Computed values

Crystal & Space group & Case & Method & Remark & γ_surf [J/m^2] \\
\hline
Ba4Re6O19 & I23 & (100) surface & DFT (r2SCAN) & - & 1.1 \\
(111)-oriented cubic antiperovskite Ca3PbO surface & - & outermost layer half a plane of O, subsurface Ca3Pb & DFT (r2SCAN) & - & 1.1 \\
Tl3BSe3 & P21/m & (001) surface & DFT (r2SCAN) & - & 0.1 \\
(001)-oriented monoclinic Mg8Rh2Au surface & C2/m, monoclinic & 18.5 Å film & hybrid DFT (HSE06) & doubtful: it includes the strain energy of another functional's geometry & 1.4 \\
(0001)-oriented hexagonal Ti10In3Sb3 surface & P-62m, hexagonal & - & DFT (r2SCAN) & - & 1.4 \\
(11-20)-oriented trigonal CrWCN surface & P3m1, trigonal & 8.4 Å film & DFT (PBEsol) & - & 3.3 \\
La3CAs & Pnma & (102) surface & DFT (r2SCAN) & - & 0.7 \\
(104)-oriented tetragonal Mn3FeAl4 surface & P4/mmm, tetragonal & - & DFT (r2SCAN) & - & 1.6 \\
(001)-oriented tetragonal NbPt8 surface & I4/mmm, tetragonal & 7.8 Å film & hybrid DFT (HSE06) & doubtful: it includes the strain energy of another functional's geometry & 2.3 \\
(013)-oriented orthorhombic HfCoAs surface & Pnma, orthorhombic & no spin & DFT (r2SCAN) & - & 1.8 \\
SnGe2Si & I-42d & (112) surface & DFT (r2SCAN) & may be polar & 1.1 \\